Computed values

Task: estimate the r²SCAN result for AuY3O6 (P-1).
Answer: rms displacement of Y along the a axis at 298 K 0.061 Å, u_rms(Y) along b at 298 K 0.071 Å, √⟨u_c²⟩ of Y at 298 K 0.077 Å, rms displacement of Au along the a axis at 298 K 0.064 Å, u_rms(Au) along b at 298 K 0.055 Å and √⟨u_c²⟩ of Au at 298 K 0.058 Å

Task: estimate the r2SCAN+rVV10 result for the CuPd(110)–B2O3(01−11) (trigonal boria structure) interface (remark: this method failed a lab check: a work of adhesion's change between two substrates).
Answer: work of separation 0.50 J/m², interfacial work of adhesion (bounded above by 2γ of the metal) 0.50 J/m² and contact angle 138 degrees